Computed values

Within r2SCAN+rVV10, Cs4In4O7 (space group C2) is found to have a dn_avg/dP of 3.35 10⁻³ per GPa, a highest photoelastic stress coefficient of 16.5 per TPa, a maximum M_2 (longitudinal acoustic mode) of 5.14 10⁻¹⁵ s³/kg and a max. Brillouin FOM (n⁷p²/ρv) of 88.6 10⁻⁹ m² s/kg.